Compound & Space group & Case & Functional & Occupied surface-state energy referenced to the valence band top [eV] & Mean of the two principal surface stresses (tension positive) [N/m] \\
\hline
hexagonal BaYZn$_3$GaO$_7$ (11-20) surface & P6$_3$mc, No. 186 & terminated by half a layer of Zn$_2$O$_4$, with BaYZnGaO$_3$ beneath & r2SCAN & 0.31 & 0.2 \\